- orthorhombic Cs$_{2}$Pb$_{2}$Cl$_{3}$Br$_{3}$ (space group #25): PET-MAD-S 1.6+D3(BJ) (machine-learned potential) unit-cell volume 385.8 Å³, number of formula units Z 1, volume per atom 38.58 Å³
- hexagonal CaLiGe (space group #194): LDA cell volume V (Z = 2) 120.9 Å³
- In4N3Sb (space group Pm): GAM unit-cell volume (Z = 1) 167.3 Å³
- tetragonal Mg$_{5}$Pt$_{4}$Ag (space group #123): r²SCAN unit-cell volume 159.7 Å³, number of formula units Z 1
- tetragonal La$_{2}$Zn$_{5}$Al$_{3}$ (space group #115): SOGGA unit cell volume 192.1 Å³, number of formula units Z 1
- WMoTe4 (space group P-6m2): rVV10 volume of the conventional unit cell 159.6 Å³, number of formula units Z 1
- KFeSe2 (space group I-4m2): r²SCAN unit cell volume 206.3 Å³, number of formula units Z 2
- rhombohedral Ba$_{2}$AuP (space group #160): r2SCAN+rVV10 conventional cell volume (hexagonal axes) 430.7 Å³, number of atoms in the cell 12, volume per atom 35.89 Å³
- monoclinic RhIn (space group #12): r²SCAN unit cell volume (Z = 4) 136.2 Å³
- tetragonal MgBeGe$_{2}$P$_{4}$ (space group #82): HSE06 unit-cell volume (Z = 2) 313.6 Å³
- triclinic LuScBiTe (space group #1): optPBE-vdW conventional cell volume 337.1 Å³, number of atoms in the cell 12
- cubic SrSnF$_{6}$ (space group #225): PBEsol unit-cell volume 667.5 Å³, number of atoms in the cell 32, volume per atom 20.86 Å³
- SrPd2SnP (space group I4mm): PBEsol unit cell volume 200.9 Å³, number of atoms in the cell 10
- rhombohedral ZrRuSi$_{2}$ (space group #166): SG4 unit cell volume (hexagonal axes) 185.2 Å³, number of atoms in the cell 12
- tetragonal BaVO$_{2}$S (space group #123): CHGNet 0.3.0 (machine-learned potential) volume of the conventional unit cell (5 atoms) 82.11 Å³
- cubic MgPdSe (space group #216): r²SCAN conventional cell volume 228.6 Å³, number of formula units Z 4, volume per atom 19.05 Å³
- CuAu-type NbIr: MS2 unit cell volume (2 atoms) 31.13 Å³
- cubic VRuAgZn (space group #216): PBEsol unit-cell volume 224.8 Å³, number of formula units Z 4, volume per atom 14.05 Å³
- triclinic C$_{18}$H$_{10}$F$_{12}$I$_{2}$N$_{2}$ (space group #2): r2SCAN+rVV10 unit-cell volume (44 atoms) 510.0 Å³
- monoclinic OsO$_{4}$ (space group #15): HSE06+D3 unit-cell volume 320.2 Å³, number of formula units Z 4, volume per atom 16.01 Å³
- monoclinic KCoPO$_{4}$·H$_{2}$O (space group #7): r2SCAN+U unit-cell volume 220.6 Å³, number of formula units Z 2, volume per atom 11.03 Å³
- tetragonal NaCu$_{2}$Sb$_{2}$ (space group #129): r2SCAN+rVV10 conventional cell volume 210.8 Å³, number of atoms in the cell 10
- tetragonal Ta$_{2}$Nb$_{2}$CN$_{3}$ (space group #139): PET-OMAD-S (machine-learned potential) volume of the conventional unit cell (Z = 2) 170.2 Å³, volume per atom 10.63 Å³
- triclinic Na$_{4}$Li$_{4}$HfSnO$_{8}$ (space group #2): PBEsol unit cell volume 214.1 Å³, number of atoms in the cell 18